Simulation summary

* hexagonal CoSi2Al6 (space group P-62m): SevenNet-0 (machine-learned potential) average volume per atom 15.3 Å3/atom
* La2GaAlO6 (space group C2/m): DFT (r2SCAN) Ga 4p orbital occupancy per atom 0.7, DOS-weighted average of E − E_VBM over occupied Ga 4p states -3.79 eV, Al 3p orbital occupancy per atom 0.6, DOS-weighted average of E − E_VBM over occupied Al 3p states -3.57 eV, O 2p orbital occupancy per atom 4.9, DOS-weighted average of E − E_VBM over occupied O 2p states -1.96 eV
* Y3Al2Sn2 (space group Immm): DFT (r2SCAN) interband part of Im ε(ω) at a photon energy of 3 eV 13, interband part of Im ε(ω) at a photon energy of 5 eV 9.0
* orthorhombic CdSnAsP (space group I212121): GW (G0W0 from r²SCAN) calculated direct gap E_g^dir 0.66 eV, Z(VBM) 0.73, quasiparticle residue at the bottom of the conduction band 0.75, calculated band gap including spin-orbit coupling 0.63 eV, calculated direct band gap with SOC 0.63 eV
* monoclinic Ga2SSe2 (space group Cm): DFT (PBEsol) lowest q = 0 optical phonon frequency ν_opt (minus sign if imaginary) 43.93 cm^-1
* monoclinic RbKPoSe4 (space group Cm): r²SCAN+rVV10 rubidium electric field gradient (V_zz) -2.36 ×10²¹ V/m², (V_xx − V_yy)/V_zz at the Rb site 0.77, Rb NQCC (absolute value) 7.63 MHz, Rb NQR frequency ν_NQR (highest line) 4.17 MHz, potassium electric field gradient (V_zz) -0.84 ×10²¹ V/m², (V_xx − V_yy)/V_zz at the K site 0.71
* tetragonal Sn3O4 (space group P42/mbc), substitutional N impurity at the O site, 8h position, fractional coordinates 0.1, 0.62, 0, optimal growth conditions for forming this defect: r²SCAN with HSE06 band edges (remark: further charges may be stable) defect formation enthalpy with the Fermi energy at midgap 1.41 eV
* tetragonal SrMgSbF (space group P4/nmm), substitutional Al impurity at the Mg site: hybrid DFT (HSE06) (+/0) level relative to the valence band maximum 1.67 eV, (+/0) level's depth below the conduction band minimum 0.02 eV
* Mo0.5W0.5S2/PtTe2 heterobilayer: r²SCAN+rVV10 adhesion energy 15.94 meV/Å^2, interlayer distance d 3.569 Å, interface dipole (ID) 0.089 eV
* trigonal NaZnMoF6 (space group P-31c): r²SCAN+U θ_CW -1.8 K
* rhombohedral In2Se3 (space group R-3c), at 300 kelvin: r²SCAN+rVV10 third-order force as a percentage of the second-order force for classical thermal displacements 20, four-phonon scattering as a percentage of all scattering of heat-carrying phonons 8, off-diagonal contribution to lattice thermal conductivity in percent 11
* C12F8N4S2 (space group C2/m): rVV10 E_f -0.33 eV per atom
* hexagonal WRe3Ru2B9 (space group P63mc): DFT (r2SCAN) compression modulus 339 GPa
* Hf3Ni2RhGa3 (space group P-62m): DFT (r2SCAN) distance between the nearest nickel and gallium atoms 2.55 Å, distance between the nearest rhodium and gallium atoms 2.55 Å, distance between the nearest hafnium and nickel atoms 2.71 Å
* monoclinic LiGa(BO3)(OH)·H2O (space group Cc): r²SCAN+rVV10 compression modulus 39 GPa
* RbLiZnO2 (space group I-4m2), (100) surface, 7.0 Å film: DFT-LDA valence band maximum below the vacuum level 4.45 eV
* monoclinic TlPbBiS3 (space group P21/m): r²SCAN shifted to the HSE06 gap + SOC refractive index in the long-wavelength limit 4.01, high-frequency dielectric constant 16.1, index of refraction at 589 nm 4.42, zero-frequency electronic birefringence Δn(0) 0.124, birefringence (λ = 589 nm) 0.102, direct absorption onset at α = 1 μm⁻¹ 0.70 eV
* Fr2CuCrS4 (space group Fddd): r²SCAN+rVV10 magnetization 0.050 T, P(E_F) 100 %
* hexagonal Sc2RuAl3 (space group P63/mmc): DFT (r2SCAN) maximum phonon wavenumber 477 cm^-1, ⟨ω_ph⟩ 227 cm^-1, Debye temperature from the mean lattice vibrational frequency 435 K, width of the largest phonon bandgap 25 cm^-1, vibrational energy at 0 K 42.1 meV atom⁻¹, constant-volume specific heat capacity at 298 K 0.493 J/g·K
* orthorhombic InCrF5 (space group Immm): r²SCAN+U calculated energy band gap 1.87 eV
* A15 Nb3Te(100)/aragonite-type NdBO3(100) interface: r²SCAN+rVV10 (remark: this method failed a lab check: work of separation) work of separation W_sep 1.40 J/m²
* trigonal Sc3PS2 (space group P-3m1): DFT (r2SCAN) Sc 3d orbital occupancy per atom 1.9, scandium 3d band centre (filled states only, Fermi level at zero) -3.60 eV, P 3p orbital occupancy per atom 4.1, phosphorus 3p band centre (filled states only, Fermi level at zero) -3.57 eV, S 3p orbital occupancy per atom 4.8, sulfur 3p band centre (filled states only, Fermi level at zero) -5.51 eV
* monoclinic MgSiPAs (space group Cc): hybrid DFT (HSE06) calculated min. direct gap 1.862 eV, hole conductivity effective mass (directional harmonic mean) 0.308 mₑ
* TmRhIn (space group P-62m): DFT (r2SCAN) (remark: metallic, and in good metals electrons carry most of the heat) bulk modulus divided by modulus of rigidity 3.50, speed of sound (longitudinal) 3.84 km/s, transverse acoustic velocity 1.75 km/s, average acoustic velocity 1.97 km/s, Θ_D 215 K, κ_L,min 0.55 W/m-K